First-principles data

Compound	Space group	Theory	Result
orthorhombic CrTmO3	-	DFT (PBE)	unit-cell volume 216.2 Å³; number of atoms in the cell 20
ilmenite TiFeO3	R-3, #148	r2SCAN+D4	unit cell volume (hexagonal axes, Z = 6) 307.2 Å³